Calculated properties

Task: estimate the r2SCAN with HSE06 band edges result for H vacancy in Na2PtH6 (Fm-3m).
Answer: zero-phonon transition energy for hole capture by the q = 0 defect 2.33 eV, lattice relaxation energy for hole capture by the 0 charge state 1.19 eV, mean phonon energy E<sub>ph</sub> for capture of a hole by the 0 charge state 94 meV, classical nonradiative hole-trapping barrier (defect charge 0 before capture) 0.27 eV, luminescence peak if a centre of charge 0 captures a hole radiatively 1.14 eV and full width at half maximum of the emission band at 300 K for hole capture at charge 0 0.81 eV

Q: What does r2SCAN+rVV10 with HSE06 band edges give for a selenium-on-tungsten antisite in 2H-tungsten(IV) selenide (P6<sub>3</sub>/mmc)?
A: The zero-phonon transition energy for hole capture by the q = -1 defect is 0.85 eV, the lattice relaxation energy for hole capture by the -1 charge state is 0.03 eV, the luminescence peak if a centre of charge -1 captures a hole radiatively is 0.82 eV and the full width at half maximum of the emission band at 300 K for hole capture at charge -1 is 0.09 eV.

Q: What does r2SCAN with HSE06 band edges give for lithium on the calcium site in barium calcium tungsten oxide (I4/m)?
A: The zero-phonon line energy E<sub>ZPL</sub> for capture of an electron by the defect with charge 0 is 3.42 eV, the reorganization energy for electron capture by the q = 0 defect is 1.43 eV, the avg. phonon energy (e⁻ capture at q = 0) is 48 meV, the lower bound on the Huang–Rhys factor S for electron capture in charge state 0 is 29.8, the classical NMP barrier (e⁻ capture, initial charge state 0) is 0.69 eV and the peak photon energy emitted if electron capture by the 0 charge state is radiative is 1.99 eV.

Task: estimate the r2SCAN with HSE06 band edges result for Eu on Cu's site in Cu2AlBSe4 (I-4) (site 2c at 0 0.5 0.25) (remark: further charges may be stable).
Answer: zero-phonon transition energy for hole capture by the q = 0 defect 2.26 eV, lattice relaxation energy for hole capture by the 0 charge state 0.62 eV, mean phonon energy E<sub>ph</sub> for capture of a hole by the 0 charge state 23 meV, S (Huang–Rhys, lower bound) for h⁺ capture at q = 0 27.1, classical nonradiative hole-trapping barrier (defect charge 0 before capture) 1.08 eV and luminescence peak if a centre of charge 0 captures a hole radiatively 1.64 eV

Task: estimate the r2SCAN with HSE06 band edges result for O vacancy in Ca6SnO8 (Fm-3m) (site 24e at 0.22 0 0) (remark: further charges may be stable).
Answer: zero-phonon transition energy for hole capture by the q = +1 defect 2.46 eV and mean phonon energy E<sub>ph</sub> for capture of a hole by the +1 charge state 47 meV

Q: What does r2SCAN+rVV10 with HSE06 band edges give for the barium vacancy in In<sub>2</sub>BaSe<sub>4</sub> (Fddd) (site 8b at 0.12 0.12 0.62)?
A: The zero-phonon line energy E<sub>ZPL</sub> for capture of an electron by the defect with charge -1 is 1.71 eV, the reorganization energy for electron capture by the q = -1 defect is 0.38 eV, the avg. phonon energy (e⁻ capture at q = -1) is 17 meV, the lower bound on the Huang–Rhys factor S for electron capture in charge state -1 is 22.7, the classical NMP barrier (e⁻ capture, initial charge state -1) is 1.16 eV and the peak photon energy emitted if electron capture by the -1 charge state is radiative is 1.33 eV.

Task: estimate the r2SCAN+rVV10 with HSE06 band edges result for a selenium-on-cadmium antisite in ordered Mg<sub>0.25</sub>Cd<sub>0.75</sub>Se (P-43m).
Answer: zero-phonon line energy E<sub>ZPL</sub> for capture of an electron by the defect with charge +1 1.39 eV, reorganization energy for electron capture by the q = +1 defect 0.60 eV, avg. phonon energy (e⁻ capture at q = +1) 20 meV, classical NMP barrier (e⁻ capture, initial charge state +1) 0.26 eV, peak photon energy emitted if electron capture by the +1 charge state is radiative 0.79 eV and 300 K emission peak width (FWHM) for capture of a CBM electron by the +1 charge state 0.42 eV

Q: What does r2SCAN with HSE06 band edges give for aluminum on the hafnium site in lithium metahafnate (C2/c)?
A: The zero-phonon line energy E<sub>ZPL</sub> for capture of an electron by the defect with charge 0 is 4.48 eV, the reorganization energy for electron capture by the q = 0 defect is 1.88 eV, the avg. phonon energy (e⁻ capture at q = 0) is 60 meV, the lower bound on the Huang–Rhys factor S for electron capture in charge state 0 is 31.3, the classical NMP barrier (e⁻ capture, initial charge state 0) is 0.90 eV and the peak photon energy emitted if electron capture by the 0 charge state is radiative is 2.61 eV.

Q: What does r2SCAN+rVV10 with HSE06 band edges give for oxygen on the antimony site in SnCdSbP (Cc)?
A: The zero-phonon line energy E<sub>ZPL</sub> for capture of an electron by the defect with charge 0 is 0.34 eV, the reorganization energy for electron capture by the q = 0 defect is 0.21 eV, the avg. phonon energy (e⁻ capture at q = 0) is 21 meV, the lower bound on the Huang–Rhys factor S for electron capture in charge state 0 is 9.9 and the classical NMP barrier (e⁻ capture, initial charge state 0) is 0.02 eV.

Q: What does r2SCAN+rVV10 with HSE06 band edges give for bromine on the selenium site in ScAgP<sub>2</sub>Se<sub>6</sub> (P-31c)?
A: The zero-phonon line energy E<sub>ZPL</sub> for capture of an electron by the defect with charge 0 is 1.41 eV, the reorganization energy for electron capture by the q = 0 defect is 0.77 eV, the avg. phonon energy (e⁻ capture at q = 0) is 20 meV, the lower bound on the Huang–Rhys factor S for electron capture in charge state 0 is 39.1, the classical NMP barrier (e⁻ capture, initial charge state 0) is 0.14 eV and the peak photon energy emitted if electron capture by the 0 charge state is radiative is 0.65 eV.

Q: What does r2SCAN with HSE06 band edges give for a tungsten-on-lanthanum antisite in high-temperature WLa<sub>2</sub>O<sub>6</sub> (site 4b at 0.16 0.01 0.51) (remark: further charges may be stable)?
A: The zero-phonon transition energy for hole capture by the q = +2 defect is 3.16 eV, the lattice relaxation energy for hole capture by the +2 charge state is 1.13 eV, the mean phonon energy E<sub>ph</sub> for capture of a hole by the +2 charge state is 60 meV, the luminescence peak if a centre of charge +2 captures a hole radiatively is 2.03 eV and the full width at half maximum of the emission band at 300 K for hole capture at charge +2 is 0.68 eV.

Q: What does r2SCAN with HSE06 band edges give for nickel on the zinc site in GaZnON (Pca2<sub>1</sub>) (remark: further charges may be stable)?
A: The zero-phonon line energy E<sub>ZPL</sub> for capture of an electron by the defect with charge +1 is 1.69 eV, the reorganization energy for electron capture by the q = +1 defect is 0.55 eV, the avg. phonon energy (e⁻ capture at q = +1) is 65 meV, the lower bound on the Huang–Rhys factor S for electron capture in charge state +1 is 8.4, the classical NMP barrier (e⁻ capture, initial charge state +1) is 0.59 eV and the peak photon energy emitted if electron capture by the +1 charge state is radiative is 1.14 eV.

Q: What does r2SCAN with HSE06 band edges give for interstitial K in KNd(SO4)2·H2O (P21/c) (remark: further charges may be stable)?
A: The zero-phonon transition energy for hole capture by the q = 0 defect is 5.25 eV, the lattice relaxation energy for hole capture by the 0 charge state is 3.82 eV, the mean phonon energy E<sub>ph</sub> for capture of a hole by the 0 charge state is 62 meV, the luminescence peak if a centre of charge 0 captures a hole radiatively is 1.43 eV and the full width at half maximum of the emission band at 300 K for hole capture at charge 0 is 1.25 eV.

Task: estimate the r2SCAN with HSE06 band edges result for chlorine on the oxygen site in WSc<sub>6</sub>O<sub>12</sub> (R-3) (site 18f at 0.02 0.18 0.88) (remark: further charges may be stable).
Answer: zero-phonon transition energy for hole capture by the q = 0 defect 3.65 eV, lattice relaxation energy for hole capture by the 0 charge state 0.93 eV, mean phonon energy E<sub>ph</sub> for capture of a hole by the 0 charge state 78 meV, S (Huang–Rhys, lower bound) for h⁺ capture at q = 0 11.9, classical nonradiative hole-trapping barrier (defect charge 0 before capture) 1.99 eV and luminescence peak if a centre of charge 0 captures a hole radiatively 2.72 eV

Task: estimate the r2SCAN+rVV10 with HSE06 band edges result for the cesium vacancy in orthorhombic AgCsCl<sub>2</sub> (remark: further charges may be stable).
Answer: zero-phonon line energy E<sub>ZPL</sub> for capture of an electron by the defect with charge 0 2.86 eV, reorganization energy for electron capture by the q = 0 defect 0.73 eV, avg. phonon energy (e⁻ capture at q = 0) 24 meV, lower bound on the Huang–Rhys factor S for electron capture in charge state 0 31.0, classical NMP barrier (e⁻ capture, initial charge state 0) 1.54 eV and peak photon energy emitted if electron capture by the 0 charge state is radiative 2.13 eV

Task: estimate the r2SCAN+rVV10 with HSE06 band edges result for the lead self-interstitial in altaite (lead(II) telluride) (remark: further charges may be stable).
Answer: zero-phonon transition energy for hole capture by the q = 0 defect 0.88 eV, lattice relaxation energy for hole capture by the 0 charge state 0.19 eV, mean phonon energy E<sub>ph</sub> for capture of a hole by the 0 charge state 9 meV, classical nonradiative hole-trapping barrier (defect charge 0 before capture) 0.60 eV, luminescence peak if a centre of charge 0 captures a hole radiatively 0.69 eV and full width at half maximum of the emission band at 300 K for hole capture at charge 0 0.24 eV